WZr15N16 (Cmmm) / r²SCAN / magnetic moment 0.00 Bohr magnetons per atom
MoWTe3Se (P3m1) / r2SCAN+rVV10 / mean vibrational wavenumber of the W sublattice 150 cm^-1 / mean vibrational wavenumber of the Mo sublattice 211 cm^-1 / mean vibrational wavenumber of the Te sublattice 142 cm^-1 / mean vibrational wavenumber of the Se sublattice 186 cm^-1
Cd2CuAs2O8 (P-1) / LDA+U / magnetic moment 0.08 Bohr magnetons per atom
AuRhNb2 (P4/mmm) / r²SCAN / average Nb Bader charge 0.99 e / average Rh Bader charge -1.03 e / average Au Bader charge -0.94 e
Sc3NiRu2Sn3 (P-62m) / r²SCAN / calculated band gap including spin-orbit coupling 0.00 eV
HgRuF5 (C2/c) / r2SCAN+rVV10 / E above hull 52 meV atom⁻¹ / cohesive energy 3.43 eV per atom / crystallographic density D_x 7.07 g/cm³ / formation enthalpy with spin-orbit coupling -1.730 eV per atom
TiMoN2 (P312) / PET-OMat-S (machine-learned potential) / heat of formation -1.01 eV per atom
NbLuO4 (C2/m), (110) surface, 11.3 Å film / HSE / ⟨d_NN⟩ 1.927 Å / geometric slab thickness excluding atomic radii 10.35 Å / shortest nearest-neighbor distance 1.802 Å
amorphous Sn0.52In0.38Zn0.1O1.71 / r2SCAN+rVV10 (remark: a learned potential made the glass) / harmonic vibrational heat capacity per unit mass at 100 K 0.164 J/g·K / harmonic vibrational heat capacity per unit mass at 150 K 0.240 J/g·K / harmonic vibrational heat capacity per unit mass at 200 K 0.299 J/g·K / harmonic vibrational heat capacity per unit mass at 250 K 0.343 J/g·K / harmonic vibrational heat capacity per unit mass at 300 K 0.375 J/g·K / harmonic vibrational heat capacity per unit mass at 400 K 0.415 J/g·K
WNiO4 (C2/m) / r2SCAN+U / magnetic moment 0.33 Bohr magnetons per atom
Ni12Co3Mn (P4/mmm) / GGA-PBEsol / calculated band-gap energy 0.00 eV
GaPtLaN (P4/nmm) / r²SCAN / N(E) within ~0.4 eV of E_F 0.301 states/eV per atom
TaVMoIr (F-43m) / GGA-PBEsol / lowest zone-center optical phonon frequency (negative if imaginary) 137.3 cm^-1 / total EPC strength λ 0.748 / mean free path of electrons at 300 K 2.329 nm
BePbSb2 (I-42d), +1% biaxial strain in the (100) plane / PET-OMAD-S (machine-learned potential) / average volume per atom 28.8 A^3/atom
PdFe2O5 (C2/c) / r2SCAN+U / magnetic moment 0.00 Bohr magnetons per atom
TaAgCa2O6 (P21/m) / r2SCAN + spin-orbit coupling (remark: The undoped crystal's own electrons and holes change the coefficient by 10 μV/K or more up to 10¹⁸ per cm³ at 600 K and up to 10¹⁹ at 900 K, and the second set's often at heavier doping and lower temperature too. Those values, of which some even have their sign reversed, hang on the gap, and on giving electrons and holes the same relaxation time. r2SCAN usually makes a gap too narrow. HSE06 gives these bands a gap of 1.67 eV) / S_undoped(600 K) -38 uV/K / S_undoped(900 K) -97 uV/K
Y3Pd12Cu (P4/mmm) / r²SCAN / Y 4d electron count per atom (filled states) 2.0 / Y 4d-band center vs. E_F (occupied states) -2.88 eV / Pd 4d electron count per atom (filled states) 9.4 / Pd 4d-band center vs. E_F (occupied states) -2.61 eV / Cu 3d electron count per atom (filled states) 9.8 / Cu 3d-band center vs. E_F (occupied states) -2.06 eV
AlCd2LiTe4 (I-42m) / HSE06+D3 / heat of formation -0.63 eV per atom
AlGeP (R3m), temperature: 300 / Boltzmann equation in the hybrid HSE06 / average lattice thermal conductivity at 300 K from the Boltzmann transport equation (HSE06) 45.82 W/(m K) / phonon thermal conductivity κ_ph in the direction where it is lowest, from the Boltzmann equation with HSE06 at 300 K 28.21 W/(m K) / ratio of maximum to minimum directional lattice thermal conductivity at 300 K from the Boltzmann transport equation with HSE06 1.94 / average fractional linewidth Γ/ω at T = 300 K from the HSE06 phonon BTE 0.37 % / relative weight of the Wigner coherence term in κ_lat at 300 K (BTE with the HSE06 hybrid functional) 0.18 %
Zn8Ni3Ca3 (Immm) / r²SCAN / average Ca Bader charge 1.36 e / average Ni Bader charge -0.50 e / average Zn Bader charge -0.32 e
SnAlO3 (P-31m) / HSE / calculated band-gap energy 3.47 eV
CdO (P63mc), CB electrons / r2SCAN + spin-orbit coupling (remark: The undoped crystal's own electrons and holes change the coefficient by 10 μV/K or more up to 10¹⁸ per cm³ at 300 K, up to 10¹⁹ at 600 K and up to 10¹⁹ at 900 K, and the second set's often at heavier doping and lower temperature too. Those values hang on the gap, and on giving electrons and holes the same relaxation time. r2SCAN usually makes a gap too narrow) / maximum power factor per unit relaxation time (PF/τ) at 900 K 6.1 ×10¹⁰ W/(m K² s)
hcp Tm / r²SCAN / average atomic basin volume of thulium from Bader analysis 30.2 Å3
(NH4)2ReI6 (P4/mnc) / r2SCAN+rVV10 / Re-site μ_spin magnitude (incl. SOC) 2.06 μ_B